Calculated properties

At the DFT-r2SCAN level, Mg₂CoRh₅B₂ in P4/mbm shows a states at the Fermi level of 0.43 per eV per atom.

At the DFT-r2SCAN level, YbFe₂ in P6₃/mmc shows a states at the Fermi level of 1.09 per eV per atom.